r2SCAN gives Ba3IrO5 (Immm, no. 71) a hydrostatic bulk modulus of 107 GPa.